AgSO₃ (silver dithionate) (P2₁/c, no. 14) by DFT (r2SCAN) => shear modulus 5.2 GPa, elastic modulus 14.0 GPa, negative ratio of transverse to axial strain 0.35, crystal density 4.10 g/cm^3, bulk modulus B 14.9 GPa, A^U 0.98
YMoB₄ (Pbam, no. 55) by HSE06 with spin–orbit coupling => undoped Seebeck coefficient at room temperature -17 μV/K, undoped Seebeck coefficient at 600 K -17 μV/K, undoped Seebeck coefficient at 900 K -23 μV/K
Mg₅Zn₃O₈ (P2/m, no. 10), Li_Mg (site 2 of 3), 1 out of 10 by DFT (PBEsol) => energy of substitution 3.15 eV
Cu₂CrO₂ (P-3m1, no. 164) by PBEsol+DMFT (remark: not the ground state) => largest screened d-shell local moment in the paramagnetic phase 2.864 Bohr magnetons, largest instantaneous d-shell magnetic moment 3.027 Bohr magnetons
C₉H₇BrCl₃N₃ (P2₁, no. 4) by hybrid DFT (HSE06) => calculated E_gap 3.09 eV
HfTiCo₂Ir₂Al₂ (P-4m2, no. 115) by DFT (r2SCAN) (remark: metallic, and in good metals electrons carry most of the heat) => bulk-to-shear modulus ratio 2.01, longitudinal sound velocity v_L 5.41 km/s, transverse elastic wave velocity v_t 2.96 km/s, Debye velocity 3.30 km/s, Debye temperature 406 K, glass limit of κ_lat 1.1 W/(m K)
MgCu₃In₂ (P-3m1, no. 164) by DFT (PBEsol) => electronic DOS in a window of about ±0.2 eV centered on the Fermi energy 0.283 states/eV per atom, unscreened plasma energy averaged over polarisation directions 7.207 eV, ħω_p,ab 7.255 eV, c-axis Drude plasma frequency 7.112 eV, directionally averaged resistivity–mean free path product 10.60 10⁻¹⁶ Ω m², basal-plane ρλ 10.72 10⁻¹⁶ Ω m²
F-43m GaSb(110) on R-3c AlF3(11-20) by r2SCAN+rVV10 => separation work 0.429 J/m^2, shortest film–substrate distance 2.01 Å, interface dipole potential -1.65 eV
6H-perovskite Ba₃MgSb₂O₉ by RPBE => calculated E_gap 2.62 eV
InRe₃N₆ (P3₁, no. 144) by DFT (r2SCAN) => minimum anti-site pair energy 6.69 eV
MnZn2As2 (P-3m1), double counting: fixed, bands: r2scan, kelvin: 600 by r2SCAN+DMFT at 600 K with a fixed double counting => smaller of the magnetic-ion shares of the valence and conduction band edge states in DMFT, taken as 0 when no gap exists or a wide band sets it 20 %, site-averaged persistent magnetic moment μ_Mn in DMFT 4.42 Bohr magnetons
Ba12MgAu5 (Immm) by DFT (r2SCAN) => total magnetic moment per atom 0.06 Bohr magnetons per atom
K₂PdPoSe (Imm2, no. 44) by HSE06 with spin-orbit coupling => E_g (HSE06+SOC) 0.38 eV, VBM spin splitting (HSE06) 374 meV, linear spin-splitting coefficient at the valence band maximum (HSE06) 1.68 eV Å, Rashba character of the spin texture around the valence band maximum in HSE06 57 %, uniaxial share of the spin texture around the valence band maximum, calculated with HSE06 99 %, overall uniaxial spin fraction at the valence band maximum in HSE06 99 %
Cs2CeI4Br2 (C2/m) by r2SCAN with spin–orbit coupling => valence-band spin splitting Δ_v 0.00 meV, valence-band linear Rashba/Dresselhaus spin-splitting coefficient 0.00 eV Å, conduction band spin-splitting energy 0.00 meV, linear spin-splitting coefficient of the conduction band 0.00 eV Å
BiRhSe (P2₁3, no. 198), Hᵢ, growth conditions most conducive to defect formation by r2SCAN with HSE06 band edges => defect formation energy ΔH_D,q (q = +1, E_F = E_V) 0.77 eV, defect formation energy ΔH_D,q (q = 0, E_F = E_V) 1.45 eV
perovskite-type NdRh₃B by DFT (r2SCAN) => zz component of the Nd electric-field-gradient tensor in its principal axis system 0.00 ×10²¹ V/m², zz component of the Rh electric-field-gradient tensor in its principal axis system -4.29 ×10²¹ V/m², EFG asymmetry parameter η at the Rh site 0.00, zz component of the B electric-field-gradient tensor in its principal axis system 0.00 ×10²¹ V/m²
Ca3Cu2Ge2P4 (P-3m1) by r2SCAN+rVV10 => real permittivity ε′ at 633 nm 20, imaginary part of the dielectric function at 633 nm 4.4
TbSb3S6 (P21/m) by r2SCAN+rVV10 => electron DOS mass m_de 1.1 mₑ, N_c at room temperature 2.9e+19 cm^-3, energy of the next conduction band above the lowest one 0.40 eV, hole effective mass m_p* 1.1 mₑ, density of states effective mass of holes 1.6 mₑ, N_V (300 K) 5.2e+19 cm^-3
CsKBi₂O₄ (C2, no. 5) by DFT (PBEsol) => lowest zone-centre optic mode frequency (negative when imaginary) 38.45 cm-1, mean clamped-ion dielectric constant 4.043, direction-averaged n(0) 2.011
AuCu4In (F-43m) by HSEsol (remark: without LO-TO splitting) => highest-frequency Γ mode without LO–TO splitting 313 cm-1
NaNi₂AlO₆ (C2/m, no. 12) by DFT (r2SCAN) => average volume per atom 11.3 Å3/atom
KMgSb (P4/nmm, no. 129) by HSE06 with spin–orbit coupling => undoped Seebeck coefficient at 900 K -417 μV/K
BaHf2O5 (Cmmm) by a learned potential, on a structure that the potential relaxed and DFT didn't => mean atomic volume of the structure optimised with a machine-learned potential and not with DFT 14.00 Å3/atom, formation energy from a machine-learning potential on its own relaxed structure without DFT relaxation -3.709 eV per atom, ML-potential decomposition energy (negative if stable, structure relaxed by the potential and not by DFT) 109 meV per atom
V₂WO₈ (Cm, no. 8), F_O, under growth conditions most conducive to the defect, on the 2a site at (0.0, 0, 0.62) by r2SCAN with HSE06 band edges (remark: further charges may be stable) => formation energy with the Fermi level at midgap -0.88 eV
HgFe2Br8 (C2/m) by hybrid DFT (HSE06) => calculated direct gap E_g^dir 2.50 eV, calculated band gap with SOC 2.32 eV
Y2Ir2Al (C2/c) by DFT (r2SCAN) => interband contribution to ε_2 at 3 eV 14, interband contribution to ε_2 at 5 eV 7.1
Sn(SO4)2·2H2O (P21/c) by r2SCAN+rVV10 => nearest-neighbour H–O distance 1.00 Å, nearest-neighbour S–O distance 1.45 Å, nearest-neighbour Sn–O distance 2.04 Å
Cu₂SiSeS₂ (Imm2, no. 44), electron transport by HSE06 with spin–orbit coupling => Seebeck coefficient at 600 K and a carrier concentration of 1e+18 cm⁻³ -594 μV/K, Seebeck coefficient at 600 K and a carrier concentration of 1e+19 cm⁻³ -397 μV/K, Seebeck coefficient at 600 K and a carrier concentration of 1e+20 cm⁻³ -209 μV/K, Seebeck coefficient at 600 K and a carrier concentration of 1e+21 cm⁻³ -61 μV/K
Nb₂S₉ (P-1, no. 2), electron transport by r2SCAN with spin–orbit coupling (remark: The undoped crystal's own electrons and holes change the coefficient by 10 μV/K or more up to 10¹⁸ per cm³ at 900 K, and the second set's often at heavier doping and lower temperature too. Those values hang on the gap, and on giving electrons and holes the same relaxation time. r2SCAN usually makes a gap too narrow. HSE06 gives these bands a gap of 2.04 eV) => Seebeck coefficient at room temperature and a carrier concentration of 1e+18 cm⁻³ -635 μV/K, Seebeck coefficient at room temperature and a carrier concentration of 1e+19 cm⁻³ -437 μV/K, Seebeck coefficient at room temperature and a carrier concentration of 1e+20 cm⁻³ -243 μV/K, Seebeck coefficient at room temperature and a carrier concentration of 1e+21 cm⁻³ -75 μV/K
Ba₄Mn₂O₇ (Cmce, no. 64) by r2SCAN+U => shear modulus 47.1 GPa, elastic modulus 121 GPa, negative ratio of transverse to axial strain 0.29, crystal density 6.04 g/cm^3, bulk modulus B 94.4 GPa, A^U 0.09
Cr5Ga (Cmmm) by DFT (r2SCAN) => worst-axis ρ_0λ 451 ×10⁻¹⁶ Ω m², spin polarization P of the electric current 53 %
RhSbAs (P21/c) by DFT (r2SCAN) => static ε_r 34.6